Simulation summary

According to r²SCAN+rVV10, rocksalt GdSb has a conventional cell volume (Z = 4) of 242.5 Å³.
At the DFT-LDA level, La3Pb2Ga (P-3m1) shows a conventional cell volume of 173.5 Å³, a number of atoms in the cell of 6 and a volume per atom of 28.92 Å³.
At the DFT (PBEsol) level, YRh (P21/m) shows a volume of the unit cell (Z = 2) of 81.66 Å³.
At the DFT (r2SCAN) level, Ga4NAs2P (P3m1) shows a conventional cell volume (8 atoms) of 153.3 Å³.
At the HSE06+D3 level, PrH2 (Fm-3m) shows a volume of the unit cell of 163.6 Å³ and a number of formula units Z of 4.
According to DFT-LDA, Cu3AgIn (Cm) has a cell volume of 139.8 Å³ and a number of formula units Z of 2.
At the DFT (PBE) level, Ru4Pb3Si (R3) shows a cell volume V (hexagonal axes, Z = 3) of 433.5 Å³.
According to hybrid DFT (HSE06), Nb3Ge5As (C2) has a volume of the conventional unit cell of 288.1 Å³ and a number of atoms in the cell of 18.
According to DFT (r2SCAN), MgNi2Sb (Fm-3m) has a conventional cell volume (Z = 4) of 228.2 Å³.
According to rev-vdW-DF2, Ge2BiGaTe5 (Cm) has a unit cell volume of 583.6 Å³, a number of atoms in the cell of 18 and a volume per atom of 32.42 Å³.
According to DFT-LDA, CoIrGeSi (Pmn21) has a unit cell volume of 106.2 Å³, a number of formula units Z of 2 and a volume per atom of 13.27 Å³.
According to DFT-LDA, LaGdB8C4 (I4/mmm) has a cell volume V of 251.2 Å³ and a number of atoms in the cell of 28.